Simulation summary

r2SCAN run on O0.4545Si0.3636N0.1818 glass, holes trapped by the film itself, mean of the individual site values (remark: the same calculation in HSE06 failed its lab check in oxides; a learned potential made the glass) finished: transition level above valence band (+1/0) = -0.27 eV
r2SCAN+rVV10 run on BiSbS3 (space group Pnma) finished: hole mass (along b) = 1.9 m_e, hole mass (along a) = 2.0 m_e, hole mass (along c) = 2.5 m_e
r2SCAN run on yttrium rhodium antimonide (Y4Rh7Sb6) (space group Im-3m) finished: bulk modulus = 131 GPa
r2SCAN+SOC run on yttrium zirconium nitride (YZrN2) (space group R-3m), Nb at the Zr position (NbZr), substitution level 1/7 finished: density of states within about 0.4 eV of the Fermi level = 0.229 states/eV per atom
HSE06 run on yttrium platinum oxide (Y2Pt2O7) (space group Fd-3m), temperature: 300 finished: lattice thermal conductivity in its best direction at 300 K by the Boltzmann equation in HSE06 = 18.47 W/(m K), mean lattice thermal conductivity with one isotope of each element at 300 K by the Boltzmann equation in HSE06 = 18.50 W/(m K), share of the heat-carrying phonons' scattering that is by four-phonon collisions at 300 K by the Boltzmann equation in HSE06 = 4.0 %, free path beyond which half of the heat is carried at 300 K by the Boltzmann equation in HSE06 = 179.0 nm, lattice thermal conductivity along a at 300 K by the Boltzmann equation in HSE06 = 18.47 W/(m K), lattice thermal conductivity along b at 300 K by the Boltzmann equation in HSE06 = 18.47 W/(m K)
r2SCAN run on dysprosium tin germanide (DySnGe) (space group Cmcm) finished: volume = 24 Å³ per atom
r2SCAN+rVV10 run on dysprosium silver telluride (DyAgTe2) (space group P-421m) finished: rms displacement along one axis at 298 K (Ag) = 0.158 Å, rms displacement along one axis at 298 K (Dy) = 0.107 Å, rms displacement along one axis at 298 K (Te) = 0.109 Å
r2SCAN+rVV10 run on barium yttrium scandium selenide (Ba3Y3ScSe8) (space group R-3m) finished: field gradient Vzz (Sc) = 0.06 ×10²¹ V/m², field gradient's asymmetry (Sc) = 0.00, quadrupole coupling size (Sc) = 0.328 MHz, highest NQR line (Sc) = 0.070 MHz
HSE06 + SOC run on ordered Sr0.5Ca0.5O (space group P4/mmm), holes finished: Seebeck coefficient at 900 K (doping 1e+18 per cm³) = 881 μV/K, Seebeck coefficient at 900 K (doping 1e+19 per cm³) = 683 μV/K, Seebeck coefficient at 900 K (doping 1e+20 per cm³) = 485 μV/K, Seebeck coefficient at 900 K (doping 1e+21 per cm³) = 292 μV/K
r2SCAN+rVV10 run on C17H15CuNO4 (space group P-1) finished: electrons per atom (filled shells, C 2p) = 2.7, band centre from the valence band top (filled shells, C 2p) = -5.25 eV, electrons per atom (filled shells, O 2p) = 4.7, band centre from the valence band top (filled shells, O 2p) = -4.27 eV
r2SCAN run on Hf2Mo3Si (space group P63/mmc) finished: energy of formation = -0.4 eV per atom
r2SCAN+rVV10 run on boron phosphide (111)B on calcium orthostannate (010) finished: work of separation = 2.86 J/m², shortest distance across = 1.37 Å, interface dipole = 1.29 eV
r2SCAN run on strontium platinum germanide (Sr4Pt3Ge) (space group Pmm2) finished: states at the Fermi level per eV per atom of its element (Sr 4d) = 0.30, states at the Fermi level per eV per atom of its element (Pt 5d) = 0.18, states at the Fermi level per eV per atom of its element (Ge 4s) = 0.012, states at the Fermi level per eV per atom of its element (Ge 4p) = 0.96
r2SCAN run on ScNiGa3 intermetallic (space group Pnma) finished: absorption of a small sphere in water (400 to 700 nm) = 12 μm²/μm³, absorption of a small sphere in water (700 to 1350 nm) = 5.4 μm²/μm³
HSE06 run on sodium mercury bromide (Na2HgBr4) (space group Cmmm) finished: computed widest gap near the Fermi level = 2.996 eV, computed gap between filled and empty levels = 2.996 eV
r2SCAN run on palladium gallium antimonide (Pd2GaSb) (space group P21/c) finished: mean Bader charge (Pd) = -0.46 e, mean Bader charge (Ga) = 0.53 e, mean Bader charge (Sb) = 0.39 e